Compound; Symmetry; Theory; Result
CdMg4ZnO6; Cm; r²SCAN; "conventional cell volume 300.3 Å³; number of formula units Z 2; volume per atom 12.51 Å³"
NaLi2AsBr6; R-3; B1WC; "conventional cell volume (hexagonal axes, Z = 3) 802.9 Å³; volume per atom 26.76 Å³"
ZrMnIrGe; F-43m; GGA-PBEsol; conventional cell volume (Z = 4) 233.2 Å³
H2InI3Br2; P1; r2SCAN+D4; conventional cell volume (Z = 1) 278.8 Å³
NbAs; P4/nmm; MS1; "conventional cell volume 67.67 Å³; number of atoms in the cell 4"
HfSiC2; P63mc; SevenNet-l3i5+D3(BJ) (machine-learned potential); "conventional cell volume (Z = 2) 106.1 Å³; volume per atom 13.27 Å³"
KN3; R-3m; HSE; "conventional cell volume (hexagonal axes) 250.6 Å³; number of atoms in the cell 12"
RbKLaTaO5; P4/nmm; r²SCAN; "conventional cell volume 325.1 Å³; number of atoms in the cell 18; volume per atom 18.06 Å³"
orthorhombic BeSiN2; Pna21; HSE; conventional cell volume (16 atoms) 132.4 Å³
Cu3PSe4; I-42m; vdW-DF; "conventional cell volume 375.2 Å³; number of formula units Z 2"
FeNi; Pm-3m; r²SCAN; conventional cell volume (Z = 1) 22.94 Å³
Li2Zr3N4; P-3m1; r²SCAN; conventional cell volume (9 atoms) 121.3 Å³
TaAlCoCu3; R3m; EAM (force field); "conventional cell volume (hexagonal axes) 241.7 Å³; number of atoms in the cell 18"
ErPdSn; P-62m; GGA-PBEsol; "conventional cell volume 189.7 Å³; number of atoms in the cell 9"
stillwellite-type PbBPO5; -; GGA-PBEsol; "conventional cell volume 284.5 Å³; number of atoms in the cell 24"
VPt; P4/nmm; PET-OMat-S (machine-learned potential); "conventional cell volume 58.53 Å³; number of formula units Z 2"
Zn2Ge3Te5; R3m; r2SCAN+rVV10; "conventional cell volume (hexagonal axes) 830.7 Å³; number of formula units Z 3"
MgBeO2; P41212; r²SCAN; "conventional cell volume 149.0 Å³; number of atoms in the cell 16"
YNi2Ge; P63/mmc; SevenNet-0 (machine-learned potential); "conventional cell volume (8 atoms) 129.7 Å³; volume per atom 16.21 Å³"
RuCoNiSi6; Imm2; PET-OMat-S (machine-learned potential); "conventional cell volume 248.9 Å³; number of atoms in the cell 18"
TaAuCuZn; F-43m; rMS-RPBEl; "conventional cell volume 243.5 Å³; number of formula units Z 4"
Al3InO6; Cm; SevenNet-l3i5 (machine-learned potential); "conventional cell volume 217.6 Å³; number of formula units Z 2"
CeCu2Al3; P6/mmm; r²SCAN; conventional cell volume (Z = 1) 103.0 Å³
PbHgSe2; R-3m; r²SCAN; conventional cell volume (hexagonal axes, 12 atoms) 317.5 Å³
GaAl2P3; P3m1; PET-OMAD-S (machine-learned potential); "conventional cell volume (6 atoms) 122.1 Å³; volume per atom 20.35 Å³"
Hf3TiS5Se3; Cm; PET-MAD-S 1.6+D3(BJ) (machine-learned potential); "conventional cell volume 538.0 Å³; number of formula units Z 2"
In; I41/amd; PET-MAD-S 1.6 (machine-learned potential); "conventional cell volume 107.6 Å³; number of atoms in the cell 4"
Mg30CdZnO32; P4/mmm; r²SCAN; "conventional cell volume 604.8 Å³; number of formula units Z 1"
AuAgBr6; R-3; GGA-PBEsol; "conventional cell volume (hexagonal axes, Z = 3) 670.9 Å³; volume per atom 27.95 Å³"
delta-HfN; -; r²SCAN; conventional cell volume (8 atoms) 92.24 Å³
Pd2SnBi2; Cmcm; r2SCAN+rVV10; conventional cell volume (Z = 4) 465.6 Å³
C15 TaV2; Fd-3m; r2SCANh; "conventional cell volume 355.7 Å³; number of formula units Z 8; volume per atom 14.82 Å³"